Simulation summary

Q: What does r²SCAN+rVV10 shifted to the HSE06 gap give for C4H5N5O4 (Pc)?
A: The computed absorption onset relative to the band gap is 0.02 eV, the E_onset (direct absorption, α = 10/μm) is 2.57 eV, the direct absorption coefficient at 589 nm is 0.00 per μm and the ideal PCE at 0.5 μm absorber thickness (direct transitions only) is 12.6 %.

Task: estimate the HSE06 with spin–orbit coupling result for PtSnSe (Pca21).
Answer: intrinsic S at 600 K -196 uV/K and intrinsic S at 900 K -120 uV/K